Calculated properties

Rb3Sc(BO3)2 [Fd-3m] | r2SCAN | unit cell volume 3656 Å³ | number of formula units Z 16
La5ScRh2Zn4 [I4mm] | r2SCAN | unit-cell volume (24 atoms) 576.9 Å³
CaSc2SiO6 [Cc] | PBEsol | unit cell volume 496.3 Å³ | number of atoms in the cell 40
Ge3S2Te [P-3m1] | PBEsol | volume of the conventional unit cell (6 atoms) 126.7 Å³
Ac2SeTeCl2 [P-3m1] | r2SCAN | conventional cell volume 178.9 Å³ | number of atoms in the cell 6 | volume per atom 29.81 Å³
In2PAs [R-3m] | GFN1-xTB (tight binding) | unit cell volume (hexagonal axes) 235.4 Å³ | number of formula units Z 3
n = 2 Ruddlesden–Popper Sr3Ti2O7 | optB86b-vdW | unit cell volume (24 atoms) 309.8 Å³
4H-Ge [P63/mmc] | GFN1-xTB (tight binding) | cell volume 195.0 Å³ | number of atoms in the cell 8 | volume per atom 24.38 Å³
Ir5Rh3 [P4/mmm] | HSE06 | conventional cell volume (8 atoms) 110.3 Å³
cubic K2SiF6 | BLYP | unit cell volume (Z = 4) 580.7 Å³
AuInSn [P4_2/mmc] | LDA | conventional cell volume 140.4 Å³ | number of formula units Z 2 | volume per atom 23.39 Å³
WSn [I4/mmm] | LDA | volume of the unit cell 159.2 Å³ | number of atoms in the cell 8 | volume per atom 19.90 Å³